HSE06 with spin–orbit coupling gives ZrCuSiAs-type LaZnAsO an a-axis electrical conductivity per relaxation time σ/τ of the undoped material at 600 K of 4.3e-05 ×10¹⁸ per Ω m s, an a-axis electrical conductivity per relaxation time σ/τ of the undoped material at 900 K of 0.0044 ×10¹⁸ per Ω m s, an undoped electrical conductivity over relaxation time along the c axis at 600 K of 6.8e-06 ×10¹⁸ per Ω m s and an undoped electrical conductivity over relaxation time along the c axis at 900 K of 0.00062 ×10¹⁸ per Ω m s.
r2SCAN with HSE06 band edges gives Al(B) in wurtzite BN (growth conditions most conducive to defect formation) a formation energy ΔEf with the Fermi level at the center of the bandgap of 2.87 eV.
hybrid DFT (HSE06) gives monoclinic CsTaSBr4 (space group C2, no. 5) a calculated minimum vertical gap between the valence and conduction bands of 3.24 eV, a calculated Eg^SOC of 3.01 eV and a calculated min. direct gap (incl. SOC) of 3.18 eV.
r2SCAN+rVV10 with HSE06 band edges predicts that Gd2O3(110) on HfS2(0001) (remark: 4f levels left out) has a valence band lineup (film measured from the substrate) of 0.55 eV and a conduction band lineup (film measured from the substrate) of 4.10 eV.
DFT (r2SCAN) gives rhombohedral HfNb2Co9 (space group R-3m, no. 166) a slope of ln(magnetic moment) vs. ln(volume) of 1.13 and an inverse volume compressibility of 179 GPa.
r2SCAN+rVV10 gives rhombohedral BaTiO3(11-20) on top of Cu2WS4(001) a work of separation W_sep of 0.341 J/m2, a shortest interatomic distance across the interface of 3.05 angstrom and a potential step due to the interface dipole of 0.172 eV.
DFT (r2SCAN) predicts that monoclinic Y2MgF8 (space group C2/m, no. 12) has a principal EFG component Vzz at the Y site of 8.22 ×10²¹ V/m², an EFG asymmetry parameter η at the Y site of 0.72, a principal EFG component Vzz at the Mg site of -2.11 ×10²¹ V/m², an EFG asymmetry parameter η at the Mg site of 0.23, an absolute value of the nuclear quadrupole coupling constant of magnesium of 10.1 MHz and a maximum magnesium nuclear quadrupole resonance (NQR) frequency of 3.01 MHz.
r2SCAN+DMFT at 600 K with a fixed double counting, paramagnetic predicts that FeNi7 (space group Fm-3m) has a charge gap of the paramagnetic DMFT solution of 0.0 eV, a largest unscreened (instantaneous) local moment along one axis within DMFT of 2.82 μ_B and a largest long-time local moment (z component, paramagnetic DMFT) of 2.59 μ_B.
r2SCAN+rVV10 predicts that C20H20S4Sn (space group I-4) has a mh (∥ ab) of 21 m_0 and an effective hole mass along the crystallographic c axis of 29 m_0.
r2SCAN+rVV10 predicts that orthorhombic La3SnN2 (space group Pmmn, no. 59) has a total DOS at the Fermi energy calculated with SOC of 0.53 per eV per atom.
hybrid DFT (HSE06) gives monoclinic Cd6Te5Se (space group Cm, no. 8) a calculated direct gap Eg,dir of 1.355 eV.
r2SCAN+rVV10 predicts that rhombohedral PtS2 (space group R-3m, no. 166) has an E_coh with spin-orbit coupling of 4.31 eV/atom. As measured, PtS2 (P-3m1) has a cohesive energy of 4.25 eV per atom (heats of formation).
DFT (r2SCAN) predicts that orthorhombic HfZrPtCu (space group Amm2, no. 38) has a number of 5d electrons per hafnium atom in filled states of 3.0, a mean energy of the filled hafnium 5d states measured from the Fermi level of -2.69 eV, a number of 4d electrons per zirconium atom in filled states of 3.1, a mean energy of the filled zirconium 4d states measured from the Fermi level of -2.29 eV, a number of 5d electrons per platinum atom in filled states of 8.8 and a mean energy of the filled platinum 5d states measured from the Fermi level of -4.44 eV.
DFT (r2SCAN) gives CuHg2BSe4 (space group I-4) a bulk modulus of 67 GPa.
DFT-PBEsol predicts that Mn3RuSn8 (space group P422) has a calculated band gap of 0.00 eV.
DFT (r2SCAN) predicts that MoNi4Rh (space group F-43m) has a mean net atomic charge of Mo from Bader analysis of 0.95 e, a mean net atomic charge of Ni from Bader analysis of -0.14 e and a mean net atomic charge of Rh from Bader analysis of -0.38 e.
r2SCAN with HSE06 band edges predicts that V(S) in chalcopyrite CuAlS2 (space group I-42d, no. 122) (growth conditions most conducive to defect formation) has a ΔEf(q = +2) with the Fermi energy at the VBM of 1.09 eV, a ΔEf(q = 0) with the Fermi energy at the VBM of 2.21 eV, a ΔEf(q = -1) with the Fermi energy at the VBM of 4.44 eV, a ΔEf(q = -2) with the Fermi energy at the VBM of 7.67 eV and a ΔEf(q = -3) with the Fermi energy at the VBM of 11.52 eV.
DFT (r2SCAN) gives tetragonal La2IrPdAg (space group P4/nmm, no. 129) a principal EFG component Vzz at the Pd site of -12.5 ×10²¹ V/m², an EFG asymmetry parameter η at the Pd site of 0.00, an absolute value of the nuclear quadrupole coupling constant of palladium of 200 MHz, a maximum palladium nuclear quadrupole resonance (NQR) frequency of 59.9 MHz, a principal EFG component Vzz at the Ag site of 3.84 ×10²¹ V/m² and an EFG asymmetry parameter η at the Ag site of 0.00.
r2SCAN+rVV10 gives SrAg2(CO3)2 (space group P-3) a mh (∥ ab) of 2.7 m_0 and an effective hole mass along the crystallographic c axis of 47 m_0.
DFT (r2SCAN) gives K2SrPbO4 (space group P2/m) a number of 2p electrons per oxygen atom in filled states of 5.1 and a mean energy of the filled oxygen 2p states measured from the valence band edge of -0.97 eV.
r2SCAN+rVV10 gives monoclinic C10H12N8O4 (space group C2/c, no. 15) a hull distance of 148 meV/atom, a cohesive energy per atom of 4.89 eV/atom and a density of 1.60 g/cm³.
MGGAC gives Se3Te2 (space group Cc) (+2.4% biaxial strain in the (001) plane) a hole eff. mass (directional harmonic avg.) of 0.948 m_0.
HSE12 predicts that V4GaSnC2 (space group P-6m2) has a C33 of 307.1 GPa, a C44 of 147.2 GPa, a Voigt-Reuss-Hill Poisson ratio ν_VRH of 0.262, a longitudinal wave velocity of the polycrystalline aggregate of 6.915 km/s, a shear sound speed (polycrystalline) of 3.928 km/s and a ΘD (elastic) of 564.4 K.
DFT (r2SCAN) gives orthorhombic Zr3TiPd2 (space group Cmmm, no. 65) a worst-axis resistivity scaling figure of merit ρ0 × λ of 19.6 ×10⁻¹⁶ Ω m².